Computed values

## C2H7N3O2 (P-1, no. 2)
HSE06+D3(BJ) results
cell volume V: 219.7 Å³
number of formula units Z: 2
volume per atom: 7.848 Å³

## RhPtSi (F-43m, no. 216)
r²SCAN results
unit-cell volume (Z = 4): 177.5 Å³

## InGaS3 (R-3, no. 148)
PBE+D3(BJ) results
unit cell volume (hexagonal axes, Z = 6): 607.2 Å³

## Li23CuNb8O32 (Cm, no. 8)
HSE06 results
unit cell volume: 1190 Å³
number of formula units Z: 2

## NaTlS (P3m1, no. 156)
PBEsol results
unit cell volume (Z = 1): 79.15 Å³

## ZnCoGaO4 (Imma, no. 74)
PBE+U results
unit cell volume (28 atoms): 287.3 Å³

## SrPu4S8 (C2/m)
r2SCAN+rVV10 results
volume of the conventional unit cell (Z = 2): 777.9 Å³

## MoW6Al (R-3m, no. 166)
optB88-vdW results
conventional cell volume (hexagonal axes): 382.4 Å³
number of formula units Z: 3

## AgCu6O8 (Fm-3m, no. 225)
r²SCAN results
cell volume V (60 atoms): 761.4 Å³

## Tl2Pu2Cl7 (Cmmm, no. 65)
r2SCAN+rVV10 results
cell volume: 650.3 Å³
number of formula units Z: 2

## C12H12O4 (C2/m, no. 12)
r2SCAN+rVV10 results
volume of the conventional unit cell (Z = 2): 481.0 Å³
volume per atom: 8.590 Å³

## CdS (P63mc)
PBE+D3 results
conventional cell volume (Z = 8): 402.9 Å³
volume per atom: 25.18 Å³

## Rb2LiTcO4 (I-4)
PBEsol results
cell volume V (Z = 2): 263.5 Å³
volume per atom: 16.47 Å³

## MgZn2BeTe4 (Pmn21, no. 31)
r2SCAN+rVV10 results
unit cell volume: 444.8 Å³
number of formula units Z: 2

## InGaScAlSe6 (Cm, no. 8)
PBE results
conventional cell volume (20 atoms): 486.9 Å³

## Rb2(NO3)Cl (R3m, no. 160)
PBEsol results
volume of the conventional unit cell (hexagonal axes, Z = 3): 502.1 Å³
volume per atom: 23.91 Å³

## Ti2Ge (Pnma, no. 62)
r²SCAN results
unit cell volume: 197.5 Å³
number of formula units Z: 4

## 4H-metallic silver
PET-OMAD-S (machine-learned potential) results
volume of the conventional unit cell (4 atoms): 66.48 Å³

## YPd5P (P4/mmm, no. 123)
r²SCAN results
unit cell volume: 113.7 Å³
number of formula units Z: 1

## Ti5WGa2 (I4/mmm, no. 139)
r²SCAN results
volume of the unit cell (16 atoms): 256.6 Å³

## InGaO3 (R-3, no. 148)
MACE-MPA-0 (machine-learned potential) results
volume of the unit cell (hexagonal axes): 346.2 Å³
number of atoms in the cell: 30
volume per atom: 11.54 Å³

## KAu2Cd3 (C2/m)
LDA results
cell volume: 583.0 Å³
number of atoms in the cell: 24

## La3Ni (Pnma, no. 62)
BLYP results
unit cell volume (16 atoms): 522.2 Å³

## GeSiO3 (Pm-3m, no. 221)
rev-vdW-DF2+U results
unit cell volume (Z = 1): 46.53 Å³